First-principles data

At the r²SCAN+rVV10 level, NaNi₂Se₄ (space group C2/m) shows a volume of the unit cell (Z = 2) of 294.1 Å³.
According to r²SCAN, CeTh₂O₆ (space group Immm) has a unit cell volume (18 atoms) of 256.3 Å³.
At the HSEsol level, Cu2MgGeTe4 (space group I-42m) shows a conventional cell volume (16 atoms) of 443.5 Å³ and a volume per atom of 27.72 Å³.
According to PBE0, Na₂AlSn(PO₄)₃ (space group Cc) has a unit cell volume of 926.4 Å³ and a number of atoms in the cell of 76.
According to GGA-PBEsol, ScIn₃N₄ (space group P4̄3m) has a unit cell volume of 120.7 Å³ and a number of formula units Z of 1.
At the HSE level, PtTeSe (space group P3m1) shows a cell volume V of 69.59 Å³ and a number of atoms in the cell of 3.
At the r²SCAN+SOC level, AgPd (space group P3m1) shows a volume of the conventional unit cell (Z = 2) of 63.91 Å³.
According to r²SCAN+D3(BJ), NbSe₂ (space group Fmm2) has a unit cell volume (Z = 4) of 267.2 Å³ and a volume per atom of 22.27 Å³.
According to SevenNet-0 (machine-learned potential), BaCu₂AlS₄ (space group I4̄2m) has a volume of the conventional unit cell of 344.6 Å³ and a number of formula units Z of 2.
At the SevenNet-l3i5 (machine-learned potential) level, rutile-type ZrO₂ shows a volume of the unit cell (6 atoms) of 79.99 Å³.
According to DFT-LDA, Hf₃Pt (space group Pm3̄n) has a volume of the conventional unit cell (8 atoms) of 147.6 Å³.
At the r²SCAN level, VWN₂ (space group P6₃/mmc) shows a unit cell volume of 77.60 Å³ and a number of atoms in the cell of 8.
At the GGA-PBE level, Pb₂SrF₆ (space group I4/mmm) shows a cell volume V (18 atoms) of 335.2 Å³.
According to r²SCAN, GeIr2O6 (space group P21/c) has a cell volume (18 atoms) of 183.8 Å³.
At the r²SCAN level, Hf₃CN (space group C2/m) shows a cell volume (Z = 4) of 287.0 Å³ and a volume per atom of 14.35 Å³.
According to GGA-PBEsol, Li2Cu3F6 (space group C2/m) has a conventional cell volume (22 atoms) of 242.4 Å³.
According to r²SCAN, Pt₅CuZn₆ (space group Cmmm) has a unit cell volume of 334.6 Å³, a number of atoms in the cell of 24 and a volume per atom of 13.94 Å³.
According to DFT-LDA, LiIrBi₂O₆ (space group R3) has a volume of the conventional unit cell (hexagonal axes, 30 atoms) of 361.1 Å³.
At the PET-OMAD-S (machine-learned potential) level, IrGe (space group R3̄m) shows a unit-cell volume (hexagonal axes, Z = 6) of 198.9 Å³.
At the r²SCAN level, Ga₂Al₃Sb₅ (space group C2) shows a volume of the unit cell of 585.7 Å³, a number of formula units Z of 2 and a volume per atom of 29.28 Å³.
At the r²SCAN level, KIr₂O₄ (space group P2₁/m) shows a conventional cell volume (14 atoms) of 209.2 Å³.
At the r²SCAN+rVV10 level, RbOsCl₆ (space group P4/nmm) shows a volume of the unit cell (16 atoms) of 458.1 Å³.
According to GGA-PBEsol, Sc₃Ru₄In (space group C2/m) has a unit cell volume (Z = 2) of 255.2 Å³ and a volume per atom of 15.95 Å³.
At the GGA-PBEsol level, Hf₃GeO₈ (space group Immm) shows a conventional cell volume (24 atoms) of 279.0 Å³.
According to HISS, TiRhAu (space group C2/c) has a unit cell volume of 183.8 Å³ and a number of atoms in the cell of 12.
At the r²SCAN+U level, RaCr₂O₆ (space group C2/m) shows a unit cell volume of 278.6 Å³ and a number of formula units Z of 2.
According to SevenNet-l3i5 (machine-learned potential), ZrPbO₄ (space group I4₁/amd) has a cell volume of 338.7 Å³ and a number of atoms in the cell of 24.
At the r²SCAN level, CrMoSi₃C₅ (space group R3m) shows a conventional cell volume (hexagonal axes, 30 atoms) of 332.4 Å³.
At the r²SCAN level, CaCd₃Zn (space group I4mm) shows a conventional cell volume (10 atoms) of 233.8 Å³.
At the GGA-PBE level, rutile VO2 (space group P42/mnm) shows a unit cell volume of 60.35 Å³ and a number of atoms in the cell of 6.
According to GGA-PBEsol, vacancy-ordered double perovskite Cs₂TeCl₆ (space group Fm3̄m) has a unit-cell volume (36 atoms) of 1131 Å³.
According to r²SCAN+D3(BJ)+SOC, Cs₂RbWF₆ (space group Fm3̄m) has a volume of the unit cell (Z = 4) of 818.4 Å³.